Calculated properties

| Formula | Symmetry | Method | Result |
|---|---|---|---|
| Ca$_5$Ag$_4$Sn | P4/mmm | r²SCAN | permittivity at 633 nm (ε1) -8.1; permittivity at 633 nm (ε2) 6.7 |
| Ba$_3$Pt$_2$Zn$_4$ | C2/m | r²SCAN | permittivity at 633 nm (ε1) -6.7; permittivity at 633 nm (ε2) 12 |
| MgZrAu | P-62m | r²SCAN | permittivity at 633 nm (ε1) -9.0; permittivity at 633 nm (ε2) 20 |
| La$_2$Pt$_6$AlGe | C2/m | r²SCAN | permittivity at 633 nm (ε1) 0.16; permittivity at 633 nm (ε2) 26 |
| Ca2Ni3Ga4 | Fmmm | r²SCAN | permittivity at 633 nm (ε1) -11; permittivity at 633 nm (ε2) 19 |
| Sr$_2$Pd$_3$Ga$_4$Al | P$\bar{4}$m2 | r²SCAN | permittivity at 633 nm (ε1) -11; permittivity at 633 nm (ε2) 10 |
| BaTiIr | P4/nmm | r²SCAN | permittivity at 633 nm (ε1) -0.96; permittivity at 633 nm (ε2) 11 |
| Mg$_3$NiRh$_2$In$_3$ | P$\bar{6}$2m | r²SCAN | permittivity at 633 nm (ε1) -7.3; permittivity at 633 nm (ε2) 15 |
| Ba$_3$Pd$_2$Ge$_4$ | C2/m | r²SCAN | permittivity at 633 nm (ε1) 1.2; permittivity at 633 nm (ε2) 9.5 |
| Pd$_5$AgTe | P4/mmm | r²SCAN | permittivity at 633 nm (ε1) -6.7; permittivity at 633 nm (ε2) 20 |
| CoNiAl2 | P4/mmm | r²SCAN | permittivity at 633 nm (ε2) 10 |
| Y2Ru5GeB2 | P4/mbm | r²SCAN | permittivity at 633 nm (ε1) 3.3; permittivity at 633 nm (ε2) 14 |